- Yb$_3$H$_8$ (P$\bar{3}$1m): HSE06 calculated E$_g$ (direct) 0.17 eV
- YSc$_3$O$_6$ (Ia$\bar{3}$): HSE06 calculated E$_g$ (direct) 5.47 eV
- RbNaLiNiO$_2$ (I$\bar{4}$m2), on the lattice of KNaLiNiO2: HSE06 (remark: doubtful: the run may have ended in a false, metastable or unconverged electronic or spin state) calculated VBM–CBM gap 0.00 eV
- V$_2$CoRh$_3$ (Cmmm): r²SCAN imaginary part of the dielectric constant due to interband transitions at 3 eV 26, imaginary part of the dielectric constant due to interband transitions at 5 eV 7.9
- La$_2$CuSn$_4$ (Amm2): r²SCAN stiffness coefficient c$_{11}$ 123 GPa, stiffness coefficient c$_{12}$ 38.3 GPa, stiffness coefficient c$_{13}$ 46.0 GPa, stiffness coefficient c$_{22}$ 100 GPa, stiffness coefficient c$_{23}$ 46.1 GPa, stiffness coefficient c$_{33}$ 88.3 GPa
- Al2Tl2SSe3 (P3m1), -3% biaxial strain in the (0001) plane, other dimensions held: PBEsol frequency of the lowest Γ-point optical mode (negative values denote imaginary frequencies) 33.84 cm-1
- BaCu8Mg2V6O26 (Pm): r²SCAN hole effective mass along [010] 1.5 m₀, a-axis hole effective mass 4.1 m₀, hole effective mass m$_h$* normal to the (001) plane 29 m₀
- glassy Si$_{0.74}$Al$_{0.26}$O$_{0.447}$N$_{0.949}$: r²SCAN (remark: a learned potential made the glass) static k value 8.033
- C$_{24}$H$_{12}$B$_2$N$_4$S$_4$ (P$\bar{1}$): r²SCAN+rVV10 principal component of the electric field gradient at the boron site 2.69 ×10²¹ V/m², B quadrupolar asymmetry parameter η$_Q$ 0.83, unsigned quadrupole coupling constant (QCC) of B 2.64 MHz, highest nuclear quadrupole resonance frequency of boron 1.46 MHz
- Na$_2$MgSnTe$_4$ (P2/m): r²SCAN+SOC mean atomic volume 29.8 Å³/atom
- a-TaO$_{1.82}$N$_{0.45}$/Ge gate stack: r²SCAN (remark: a learned potential made the glass; this method failed its lab check) gate insulator density ρ$_{ins}$ 7.367 g/cc, electronic dielectric constant of the gate insulator 4.704
- a-Al$_{0.5}$Si$_{0.5}$O$_{1.27}$N$_{0.32}$/GaN gate stack: r²SCAN with hybrid band edges (remark: a learned potential made the glass; this method failed a lab check: barrier for electrons) conduction band step from GaN to Al$_{0.5}$Si$_{0.5}$O$_{1.27}$N$_{0.32}$ 3.08 eV